Q: What does r2SCAN + spin-orbit coupling give for FePt3Al (space group C2/c)?
A: The magnetocrystalline anisotropy coefficient is 4.41 MJ/m³, the E_MAE is 2.0 meV per magnetic atom, the μ₀H_K is 18 T, the dimensionless magnetic hardness (κ) is 3.77, the BH_max limit is 78 kJ/m³ and the total spin magnetisation (μ₀M_spin) is 0.62 T.

Task: estimate the r2SCAN + spin-orbit coupling result for Fe2Ni3Rh (space group Cmmm).
Answer: magnetocrystalline anisotropy coefficient 0.12 MJ/m³, E_MAE 0.010 meV per magnetic atom, μ₀H_K 0.20 T, dimensionless magnetic hardness (κ) 0.26, BH_max limit 209 kJ/m³ and total spin magnetisation (μ₀M_spin) 1.52 T

Task: estimate the r2SCAN + spin-orbit coupling result for rhombohedral CoIr₂Zn (space group R3m).
Answer: magnetocrystalline anisotropy coefficient -6.68 MJ/m³, E_MAE -2.2 meV per magnetic atom and total spin magnetisation (μ₀M_spin) 0.57 T

Q: What does r2SCAN + spin-orbit coupling give for FeIr (space group C2/m)?
A: The magnetocrystalline anisotropy coefficient is 11.0 MJ/m³ and the E_MAE is 1.8 meV per magnetic atom.

Task: estimate the r2SCAN + spin-orbit coupling result for orthorhombic AlCrF₅ (space group Immm).
Answer: magnetocrystalline anisotropy coefficient 0.24 MJ/m³, E_MAE 0.12 meV per magnetic atom, dimensionless magnetic hardness (κ) 0.98, BH_max limit 62 kJ/m³ and total spin magnetisation (μ₀M_spin) 0.56 T

Q: What does r2SCAN + spin-orbit coupling give for tetragonal MnPt₆Sn (space group P4/mmm)?
A: The magnetocrystalline anisotropy coefficient is 2.40 MJ/m³, the E_MAE is 1.9 meV per magnetic atom, the μ₀H_K is 13 T, the dimensionless magnetic hardness (κ) is 3.71, the BH_max limit is 44 kJ/m³ and the total spin magnetisation (μ₀M_spin) is 0.47 T.

Q: What does r2SCAN + spin-orbit coupling give for monoclinic CFe₄Zn (space group C2/c)?
A: The magnetocrystalline anisotropy coefficient is 0.81 MJ/m³, the E_MAE is 0.083 meV per magnetic atom, the μ₀H_K is 1.2 T, the dimensionless magnetic hardness (κ) is 0.61, the BH_max limit is 554 kJ/m³ and the total spin magnetisation (μ₀M_spin) is 1.67 T.

Q: What does r2SCAN + spin-orbit coupling give for trigonal BaCaNi₃ (space group P3m1)?
A: The magnetocrystalline anisotropy coefficient is 0.048 MJ/m³ and the E_MAE is 0.018 meV per magnetic atom.

Q: What does r2SCAN + spin-orbit coupling give for tetragonal Fe₆GaGe (space group P4/mmm)?
A: The magnetocrystalline anisotropy coefficient is 0.13 MJ/m³, the E_MAE is 0.013 meV per magnetic atom, the μ₀H_K is 0.19 T, the dimensionless magnetic hardness (κ) is 0.23, the BH_max limit is 235 kJ/m³ and the total spin magnetisation (μ₀M_spin) is 1.78 T.

Task: estimate the r2SCAN + spin-orbit coupling result for orthorhombic Pt₄RhW (space group Pmmm).
Answer: magnetocrystalline anisotropy coefficient 1.28 MJ/m³, E_MAE 0.72 meV per magnetic atom and total spin magnetisation (μ₀M_spin) 0.18 T

Q: What does r2SCAN + spin-orbit coupling give for hexagonal Bi₂CrHf₃Zr₃ (space group P6̄2m)?
A: The magnetocrystalline anisotropy coefficient is 0.16 MJ/m³, the E_MAE is 0.20 meV per magnetic atom and the total spin magnetisation (μ₀M_spin) is 0.15 T.

Q: What does r2SCAN + spin-orbit coupling give for orthorhombic CrIn₂S₄ (space group Imma)?
A: The magnetocrystalline anisotropy coefficient is 0.28 MJ/m³ and the E_MAE is 0.27 meV per magnetic atom.